Computed values

crystal & symmetry & functional & result \\
\hline
orthorhombic Ag3SF2 & No. 71 & PET-MAD-S 1.6 (machine-learned potential) & conventional cell volume (12 atoms) 190.9 Å³ \\
monoclinic Pt-Pd-Cd compound PtPd2Cd & No. 12 & DFT-PBEsol & volume of the unit cell 124.9 Å³; number of formula units Z 2 \\
tetragonal scandium silicide Sc3Si2 & No. 127 & r2SCAN+rVV10 & unit cell volume (Z = 2) 192.7 Å³; volume per atom 19.27 Å³ \\
zinc-blende GaAs & F-43m & DFT (r2SCAN) & unit-cell volume 182.1 Å³; number of atoms in the cell 8; volume per atom 22.76 Å³ \\
tetragonal lanthanum indium oxide La4In2O & No. 139 & DFT (LDA) & unit cell volume (Z = 2) 389.5 Å³ \\
trigonal tin platinum sulfide SnPtS4 & No. 164 & r2SCAN+D3(BJ) & unit cell volume 124.9 Å³; number of formula units Z 1 \\
rhombohedral yttrium platinum telluride Y2PtTe & No. 166 & GAM & unit cell volume (hexagonal axes, Z = 3) 339.1 Å³ \\
cubic sodium hexafluorocobaltate(III) & No. 225 & DFT-PBEsol & unit cell volume 530.6 Å³; number of atoms in the cell 40 \\
HfTi2Ta2N5 & R-3m & hybrid DFT (HSE06) & unit cell volume (hexagonal axes, Z = 3) 307.3 Å³; volume per atom 10.24 Å³ \\
monoclinic Sc6TeSSe & No. 8 & DFT (r2SCAN) & volume of the unit cell (18 atoms) 385.7 Å³; volume per atom 21.43 Å³ \\
rock-salt silver iodide & - & r2SCAN+rVV10 & cell volume 223.4 Å³; number of formula units Z 4; volume per atom 27.92 Å³ \\
monoclinic C10H10Br6IN2P & No. 12 & rVV10 & unit cell volume (Z = 2) 958.3 Å³ \\
tetragonal Rb2Li2SeTe & No. 99 & PBEsol+D3(BJ) & cell volume V 159.9 Å³; number of formula units Z 1 \\
monoclinic Sr2PN & No. 8 & SOGGA & unit cell volume 405.9 Å³; number of atoms in the cell 16; volume per atom 25.37 Å³ \\
stannite Cu2CdSnS4 & I-42m & BEEF-vdW & volume of the conventional unit cell (Z = 2) 357.4 Å³ \\
orthorhombic beryllium zinc fluoride Be2ZnF6 & No. 21 & PET-OMat-S (machine-learned potential) & unit-cell volume 279.0 Å³; number of atoms in the cell 18; volume per atom 15.50 Å³ \\
hexagonal Y-Ni-In-Sn compound Y3NiIn3Sn2 & No. 189 & DFT (r2SCAN) & unit-cell volume (Z = 1) 214.5 Å³ \\
Mg3CdGa8Sn4N16 & I-4m2 & r2SCANh & volume of the conventional unit cell 809.6 Å³; number of formula units Z 2; volume per atom 12.65 Å³ \\
orthorhombic tantalum niobium tungsten silicide TaNbW2Si8 & No. 35 & DFT-PBEsol & cell volume V 333.3 Å³; number of formula units Z 2 \\
orthorhombic Pt-Pd-Ni compound PtPd2Ni & No. 25 & DFT-PBEsol & cell volume V 55.01 Å³; number of atoms in the cell 4 \\
Rb2CaThO4 & P2/m & optB88-vdW & unit cell volume (8 atoms) 147.6 Å³; volume per atom 18.45 Å³ \\
cubic boron nitride & - & DFT (r2SCAN) & unit cell volume (8 atoms) 47.04 Å³ \\
BSb & P63/mmc & DFT (LDA) & unit cell volume (4 atoms) 88.84 Å³ \\
TiWRuIr & P4mm & MACE-MPA-0 (machine-learned potential) & cell volume 59.98 Å³; number of formula units Z 1; volume per atom 14.99 Å³ \\